{"formula": "Ba2Sb2O5", "sg": "P21/m", "xc": "r2SCAN meta-GGA", "hole polaron level above the VBM [eV]": 0.92, "hole self-trapping energy [eV]": 0.22}
{"formula": "C16H16ClNO4", "sg": "Cc", "xc": "r2SCAN+SOC", "spin splitting of the valence band [meV]": 1, "conduction-band spin splitting Δ_c [meV]": 0.00}